Within SevenNet-0 (machine-learned potential), Na2PO8Br [P3] is found to have a volume of the unit cell (12 atoms) of 316.8 Å³.

Ta2CuCS2 [P3m1] was studied in OFR2, where its volume of the unit cell equals 86.77 Å³, its number of atoms in the cell equals 6 and its volume per atom equals 14.46 Å³.

lithium tetraiodoaluminate (LiAlI4) [I-4] was studied in GGA-PBEsol, where its volume of the unit cell (12 atoms) equals 472.7 Å³.

InTaS4 [P2/c] was studied in HSE06+D3, where its volume of the unit cell equals 249.0 Å³ and its number of formula units Z equals 2.

InSbSe3 [R3m] was studied in PBEsol+D3, where its volume of the unit cell (hexagonal axes) equals 377.1 Å³, its number of formula units Z equals 3 and its volume per atom equals 25.14 Å³.

Cu4AlGa3O8 [P-3m1] was studied in GGA-PBEsol, where its volume of the unit cell equals 171.0 Å³ and its number of formula units Z equals 1.

Re2GaAlSi2 [Pmma] was studied in r2SCAN meta-GGA, where its volume of the unit cell equals 162.5 Å³ and its number of formula units Z equals 2.

BiSe3 [P4/mmm] was studied in GGA-PBE, where its volume of the unit cell equals 109.0 Å³, its number of formula units Z equals 1 and its volume per atom equals 27.26 Å³.

PrNiSi [P4/nmm] was studied in SevenNet-0 (machine-learned potential), where its volume of the unit cell (6 atoms) equals 116.9 Å³.

PbSiP2 [R3m] was studied in DFT-LDA, where its volume of the unit cell (hexagonal axes) equals 303.3 Å³ and its number of formula units Z equals 3.

Within GGA-PBE, Y5Si3 [P6_3/mcm] is found to have a volume of the unit cell (Z = 2) of 394.7 Å³.

Within BLYP, ScPdAg [Cmcm] is found to have a volume of the unit cell (12 atoms) of 225.2 Å³.

Within r2SCAN+rVV10, MnNiIrPt [Pmmm] is found to have a volume of the unit cell of 52.84 Å³ and a number of atoms in the cell of 4.

Within r2SCAN+rVV10, YSbS3 [P2_1/m] is found to have a volume of the unit cell of 229.6 Å³ and a number of atoms in the cell of 10.

Within GGA-PBEsol, MgCd2O3 [Cmc2_1] is found to have a volume of the unit cell (Z = 4) of 348.2 Å³.

Y2S3 [P21/m] was studied in MACE-MPA-0 (machine-learned potential), where its volume of the unit cell (Z = 2) equals 250.4 Å³.

Within r2SCAN meta-GGA, Fe9Ni8Te4 [P4/m] is found to have a volume of the unit cell of 317.3 Å³, a number of atoms in the cell of 21 and a volume per atom of 15.11 Å³.

Within PBE+U, EuAgSi2 [I41/amd] is found to have a volume of the unit cell (Z = 8) of 663.4 Å³.

Pb2RuGeO6 [I4/m] was studied in GGA-PBEsol, where its volume of the unit cell equals 236.6 Å³ and its number of formula units Z equals 2.

Ta5Pt [C2/m] was studied in GGA-PBEsol, where its volume of the unit cell (Z = 2) equals 205.8 Å³.

Within r2SCAN+rVV10, Ba2FeUS5 [Cmc2_1] is found to have a volume of the unit cell (Z = 4) of 927.4 Å³.

germanium disulfide (GeS2) [P4_2/nmc] was studied in DFT-LDA, where its volume of the unit cell equals 124.4 Å³, its number of formula units Z equals 2 and its volume per atom equals 20.74 Å³.

CdZnTe2 [P3m1] was studied in PET-OMAD-S+D3(BJ) (machine-learned potential), where its volume of the unit cell (4 atoms) equals 119.6 Å³.

hexaindium heptasulfide (In6S7) [P2_1/m] was studied in revPBE+D3, where its volume of the unit cell equals 583.7 Å³, its number of formula units Z equals 2 and its volume per atom equals 22.45 Å³.